[the RPA on formation and cohesion (on r2SCAN's orbitals)] NiP3 (Im-3): cohesive energy in the random-phase approximation = 3.84 eV/atom, ΔE_f^RPA = -0.27 eV/atom [measured: formation enthalpy -37.7 kcal/mol (298 K)]
[DFT (r2SCAN)] V3Zn2N (P4132): Zn quadrupolar coupling constant C_Q (absolute value) = 5.51 MHz, highest NQR transition frequency for Zn = 1.65 MHz, V_zz(N) = -0.45 ×10²¹ V/m², EFG asymmetry (N) = 0.00, N quadrupolar coupling constant C_Q (absolute value) = 0.220 MHz, highest NQR transition frequency for N = 0.165 MHz
[hybrid DFT (HSE06)] SnGd2I2 (R-3m): theoretical smallest direct gap = 0.75 eV
[r2SCAN+rVV10] PdCu2Te6 (P-31m): V_zz(Cu) = 0.43 ×10²¹ V/m², EFG asymmetry (Cu) = 0.00, Cu quadrupolar coupling constant C_Q (absolute value) = 2.27 MHz, highest NQR transition frequency for Cu = 1.14 MHz, V_zz(Pd) = 1.58 ×10²¹ V/m², EFG asymmetry (Pd) = 0.00
[r2SCAN+U] CoZnCa3O6 (C2/c), Ca–Zn exchange defect, charge: 0: swap energy ΔE_swap for two nearby atoms = 1.73 eV
[DFT (r2SCAN)] Ir4La8Ba (C2/m): stiffness coefficient c44 = 18.5 GPa, stiffness coefficient c55 = 3.4 GPa, stiffness coefficient c66 = 13.6 GPa, stiffness coefficient c15 = 1.2 GPa, stiffness coefficient c25 = 6.5 GPa, stiffness coefficient c35 = 1.0 GPa
[DFT (r2SCAN)] Pt2Ca3Sr4 (C2/m): theoretical band gap with SOC = 0.00 eV
[r2SCAN+rVV10 with HSE06 band edges] chalcostibite copper antimony disulphide, Co_Cu, at the chemical potential limit most favorable to the defect: ΔH_f (E_F = E_VBM + E_g/2) = 0.62 eV
[PET-OMat-S (machine-learned potential)] SrYAgS3 (Cmcm): lowest ω_opt(Γ) (< 0 if imaginary) = 42.91 cm⁻¹
[r2SCAN+rVV10] HfC(100) (Fm-3m) grown on CaHBr(001) (P4/nmm) (remark: this method failed a lab check: work of separation): ideal work of separation (W_sep) = 0.31 J/m^2
[r2SCAN+U] cupromolybdite (Mo2Cu3O9): nearest-neighbour Mo–O distance = 1.72 Å, nearest-neighbour Cu–O distance = 1.86 Å
[r2SCAN+rVV10] a-Sb-Ge-Te (34 at.% Ge and 30 at.% Te, balance Sb) (remark: a learned potential made the glass; this method failed its lab check; its conductivities tend to be low): Allen-Feldman thermal conductivity at 300 K = 0.167 W/m-K, thermal diffusivity at 300 K = 0.128 mm²/s